Formula, Symmetry, Functional, Result
"cubic HfO2(110)/trigonal SiO2(01-11) interface, coincidence cell 2", -, r2SCAN+rVV10 with HSE06 band edges, valence band offset (HfO2 relative to SiO2) 0.601 eV; conduction band offset (HfO2 relative to SiO2) -1.83 eV
KLi2PbF8, #2, DFT-r2SCAN, electric field gradient (EFG) V_zz at potassium nuclei -1.67 ×10²¹ V/m²; η_Q(K) 0.88; modulus of the potassium nuclear quadrupole coupling e²Qq/h 2.44 MHz; K NQR frequency ν_NQR (highest line) 1.37 MHz; electric field gradient (EFG) V_zz at lithium nuclei 0.167 ×10²¹ V/m²; η_Q(Li) 0.24